DFT results

trigonal HfZrN [P3m1, no. 156] was studied in DFT-r2SCAN, where its lowest zone-center optical phonon frequency (negative if imaginary) equals 133.7 cm⁻¹, its ρab (phonon-limited, 300 K) equals 59.12 μΩ cm, its c-axis ρe-ph at 300 K equals 54.76 μΩ cm, its electron-phonon coupling constant λ equals 0.790 and its electron mean free path λ (300 K) equals 2.364 nm.
Ga2Al3P3As2 [Imm2] was studied in DFT-PBEsol, where its lowest zone-center optical phonon frequency (negative if imaginary) equals 77.81 cm⁻¹, its ε∞ (isotropic average) equals 9.797, its lattice thermal conductivity at 300 K, averaged over x, y and z equals 29.01 W/m-K, its direction-averaged lattice contribution to the thermal conductivity at 300 K with every element isotopically pure equals 29.37 W/m-K and its isotropically averaged refractive index n(λ → ∞) equals 3.130.